compound, symmetry, method, result
YCu₂Al₃, P6/mmm, MACE-MPA-0 (machine-learned potential), unit-cell volume (Z = 1) 100.6 Å³; volume per atom 16.76 Å³
Cu₆Ge₂S, P6̄2m, r2SCAN, unit-cell volume 121.0 Å³; number of atoms in the cell 9